Computed values

formula, functional, unit cell volume [Å³], number of atoms in the cell
cubic barium tin oxide, GGA-PBEsol, 70.10, 5